Q: What does PBEsol give for CuF<sub>6</sub>Ge (space group P-3, #147) (remark: doubtful)?
A: The magnetic moment is 0.36 μB/formula unit.

Task: estimate the r2SCAN result for AsEuLi (space group Pnma, #62).
Answer: total spin moment per formula unit 7.00 μB

Q: What does r2SCAN give for CuPdPt (space group P3m1, #156)?
A: The total magnetic moment per formula unit is 0.00 μB.

Task: estimate the LDA result for AlGaIrMn<sub>2</sub>PtRh<sub>2</sub> (space group I2<sub>1</sub>2<sub>1</sub>2<sub>1</sub>, #24) (remark: another spin order may be lower).
Answer: magnetic moment 8.81 μB per formula unit

Q: What does r2SCAN give for Y3Ag2Al7 (space group R-3m)?
A: The total magnetic moment is 0.00 μB/formula unit.

Q: What does r2SCAN give for La<sub>3</sub>Pt (space group Cmcm, #63)?
A: The net moment per formula unit is 0.0 μB.

Task: estimate the r2SCAN result for ZrTi2Fe9 (space group R-3m).
Answer: magnetic moment 17.57 μB per formula unit

Task: estimate the AM05+SOC result for AlCuPtRu (space group P4<sub>2</sub>/mmc, #131).
Answer: total magnetic moment 0.24 μB/formula unit

Task: estimate the r2SCAN+U result for F<sub>3</sub>FeNe (space group Pm-3m, #221).
Answer: total spin moment per formula unit 0.00 μB

Task: estimate the HSE12 result for Ca2FeBiO6 (space group C2/m) (remark: not the ground state).
Answer: total magnetic moment per formula unit 5.00 μB

Q: What does PBE give for Heusler Co2TiSn (space group Fm-3m)?
A: The magnetic moment is 2.0 μB per formula unit.

Task: estimate the r2SCAN result for Al<sub>4</sub>Sb<sub>2</sub>SnTe (space group P-42m, #111).
Answer: magnetic moment 0.00 μB per formula unit